Simulation summary

In the lab, GeSe (Pnma) shows a formation enthalpy of -50.3 kJ/mol (298.15 K). r2SCAN+rVV10 predicts that rock-salt GeSe (#225) has a formation energy of -0.16 eV/atom.
HSE06 predicts that Mg on Al's site next to interstitial Cu in alpha-Al2O3 (R-3c) (remark: Mg_Al–Cu_i can rearrange into a lower defect) has a (+1/0) charge transition level above the VBM of 3.26 eV and a (+1/0) charge transition level below the CBM of 4.84 eV.